compound	case	method	result
1T-CoTe2	-	r2SCAN+D4	incompressibility 52 GPa
yuanjiangite (AuSn)	under uniaxial strain of -0.5% in the [0001] direction	r2SCAN meta-GGA	lowest zone-center optical phonon frequency (negative if imaginary) 48.18 1/cm